First-principles data

r2SCAN+rVV10 run on TiMn2Te6 [C2/m, No. 12] finished: calculated band gap = 0.00 eV
r2SCAN run on In2MgF8 [C2/m, No. 12] finished: quadrupole coupling size (In) = 183 MHz, highest NQR line (In) = 30.0 MHz
r2SCAN+rVV10 run on 2H-WSe2, absolute temperature 600 K finished: frequency below which heat is carried (50%) = 69 cm-1, frequency below which heat is carried (90%) = 110 cm-1
r2SCAN+U run on Fr2NaFeF6 [Fm-3m] finished: mean Bader charge (Fr) = 0.94 e, mean Bader charge (Na) = 0.92 e, mean Bader charge (Fe) = 2.12 e, mean Bader charge (F) = -0.82 e